Computed values

Co on Nb's site in Cu3NbSe2S2 in Cmm2 (in the growth that favours it most) was studied in r2SCAN with HSE06 band edges, where its defect formation energy at the valence band maximum (q = +1) equals 0.51 eV, its defect formation energy at the valence band maximum (q = 0) equals 0.83 eV, its defect formation energy at the valence band maximum (q = -1) equals 1.93 eV, its defect formation energy at the valence band maximum (q = -2) equals 4.12 eV and its defect formation energy at the valence band maximum (q = -3) equals 7.03 eV.